Crystal, Space group, Case, Functional, Remark, Result
zinc-blende CdSe, F-43m, "interstitial H, in the growth that favours it most", r2SCAN+rVV10 with HSE06 band edges, -, defect formation energy of the +1 charge state for EF at the valence band edge 0.69 eV; defect formation energy of the 0 charge state for EF at the valence band edge 2.19 eV; defect formation energy of the -1 charge state for EF at the valence band edge 3.79 eV
Cl6CoNiTl, P312, -, r2SCAN+U+rVV10, -, spontaneous magnetization 0.10 T
Ba3O8Sb2, R-3m, -, r2SCAN, -, modulus of elasticity in shear 30 GPa; tensile modulus 79 GPa
S, I4/mmm, -, r2SCAN+D3(BJ), -, frequency of the lowest Γ-point optical mode (negative values denote imaginary frequencies) 195.4 cm⁻¹
Al2MnTi, P4/mmm, "(1 0 2) face, top layer Al2MnTi, then Al2MnTi", r2SCAN, -, isotropic surface stress f (tensile positive) 0.4 N/m
H2O2Zn, P212121, -, r2SCAN, signs depend on the cell's orientation, r63 0.64 pm/V; r52 0.57 pm/V; r41 0.48 pm/V
Ag2CoCu2, P3m1, at 16 GPa, r2SCAN, -, frequency of the lowest Γ-point optical mode (negative values denote imaginary frequencies) 103.5 cm⁻¹
O4Pd2Sr, I41/a, -, r2SCAN, -, modulus of elasticity in shear 40.1 GPa; tensile modulus 107 GPa; Poisson's ratio (μ) 0.33; mass density 6.52 g/cm³; bulk modulus of elasticity 103 GPa; A^U 1.9